r²SCAN predicts that PbSiS4 [I-4] has a lowest zone-center optical phonon frequency (negative if imaginary) of 80.97 cm-1, an average linear thermal expansion coefficient at 300 K of 13.99 ppm/°C, an average Grüneisen parameter at 300 K of 0.510, a C_p at 300 K of 131.34 J/(mol K) and an entropy at 298.15 K of 187.44 J/(mol K).

GGA-PBEsol gives BaCuSb [No. 187] a lowest zone-center optical phonon frequency (negative if imaginary) of 88.30 cm-1, an average linear thermal expansion coefficient at 300 K of 14.58 ppm/°C, an α_⊥c(300 K) of 11.30 ppm/°C, a linear expansion coefficient α_∥c at 300 K of 21.13 ppm/°C, an average Grüneisen parameter at 300 K of 1.493 and a C_p at 300 K of 74.43 J/(mol K).